Computed values

Co2SbTe2 (space group P63/mmc) / r2SCAN+rVV10 / σ_abs/V for a small spherical nanoparticle in water at λ = 400–700 nm: 16 μm²/μm³ / σ_abs/V for a small spherical nanoparticle in water at λ = 700–1350 nm: 5.8 μm²/μm³
CuAg2Ga8 (space group Immm) / DFT-r2SCAN / σ_abs/V for a small spherical nanoparticle in water at λ = 400–700 nm: 6.7 μm²/μm³ / σ_abs/V for a small spherical nanoparticle in water at λ = 700–1350 nm: 1.8 μm²/μm³
CrCu7 (space group Fm-3m) / DFT-r2SCAN / σ_abs/V for a small spherical nanoparticle in water at λ = 400–700 nm: 21 μm²/μm³ / σ_abs/V for a small spherical nanoparticle in water at λ = 700–1350 nm: 3.5 μm²/μm³
LaHfPt2Al (space group I-4m2) / DFT-r2SCAN / σ_abs/V for a small spherical nanoparticle in water at λ = 400–700 nm: 20 μm²/μm³ / σ_abs/V for a small spherical nanoparticle in water at λ = 700–1350 nm: 5.4 μm²/μm³